Compound  Symmetry  Functional  Result
MnBaGe3O9  P-6c2  r2SCAN+rVV10  theoretical direct gap E_g^dir 3.09 eV
manganese copper germanide (Mn2CuGe)  P4/mmm  r²SCAN  spin polarisation of the current along its most favourable direction 28 %; maximal altermagnetic spin-splitting energy 1.15 eV; average altermagnetic spin splitting 0.294 eV; E(lowest non-altermagnetic order) − E(lowest altermagnetic order) 30.7 meV per magnetic atom